Computed values

Task: estimate the r2SCAN shifted to the HSE06 gap result for orthorhombic SnPtTe (Pca2<sub>1</sub>).
Answer: refractive index at long wavelengths 5.06, electronic permittivity 25.6, refractive index at 589 nm 5.47, birefringence at long wavelengths 0.084, birefringence at 589 nm 0.395 and onset of direct absorption at 1 per μm 0.55 eV

Task: estimate the r2SCAN shifted to the HSE06 gap result for cubic Ni<sub>3</sub>Zr<sub>3</sub>Sb<sub>4</sub> (I-43d).
Answer: refractive index at long wavelengths 5.34, electronic permittivity 28.6, refractive index at 589 nm 4.77, onset of direct absorption at 1 per μm 0.89 eV, theoretical onset above band gap 0.27 eV and onset of direct absorption at 10 per μm 1.18 eV

Task: estimate the r2SCAN+U shifted to the HSE06 gap result for orthorhombic MoZnTlF<sub>6</sub> (Imma).
Answer: refractive index at long wavelengths 1.64, electronic permittivity 2.70, refractive index at 589 nm 1.67, birefringence at long wavelengths 0.018, birefringence at 589 nm 0.024 and Abbe number 30

Task: estimate the r2SCAN+U+rVV10 shifted to the HSE06 gap result for Mn5SnBr12 (C2/m).
Answer: refractive index at long wavelengths 2.03, electronic permittivity 4.13, refractive index at 589 nm 2.10, birefringence at long wavelengths 0.063, birefringence at 589 nm 0.073 and Abbe number 21

Task: estimate the r2SCAN+U+rVV10 shifted to the HSE06 gap result for monoclinic VGaBr<sub>4</sub> (C2/m).
Answer: refractive index at long wavelengths 2.21, electronic permittivity 4.89, refractive index at 589 nm 2.51, birefringence at long wavelengths 0.123, birefringence at 589 nm 0.503 and onset of direct absorption at 1 per μm 1.14 eV

Task: estimate the r2SCAN+U+rVV10 shifted to the HSE06 gap result for triclinic Sn<sub>2</sub>CrRbCl<sub>8</sub> (P-1).
Answer: refractive index at long wavelengths 1.95, electronic permittivity 3.79, refractive index at 589 nm 2.01, birefringence at long wavelengths 0.074, birefringence at 589 nm 0.086 and Abbe number 20

Q: What does r2SCAN shifted to the HSE06 gap give for cubic Nb<sub>2</sub>Hg<sub>2</sub>O<sub>7</sub> (Fd-3m)?
A: The refractive index at long wavelengths is 2.44, the electronic permittivity is 5.93, the refractive index at 589 nm is 2.58, the onset of direct absorption at 1 per μm is 2.69 eV, the theoretical onset above band gap is 0.63 eV and the onset of direct absorption at 10 per μm is 3.77 eV.

Task: estimate the r2SCAN+rVV10 shifted to the HSE06 gap result for AuAlS2 (C2/c).
Answer: refractive index at long wavelengths 2.20, electronic permittivity 4.85, refractive index at 589 nm 2.29, birefringence at long wavelengths 0.319, birefringence at 589 nm 0.348 and Abbe number 19